## La2Rh4PdSb3 (P-4m2)
r²SCAN results
E_hull: 19 meV atom⁻¹
cohesive energy (E_coh): 5.00 eV atom⁻¹
density of states at the Fermi level: 0.55 per eV per atom
unrenormalised electronic heat capacity coefficient: 12.9 mJ/(mol K²)
calculated density: 9.20 g/cc
formation energy with SOC: -0.858 eV atom⁻¹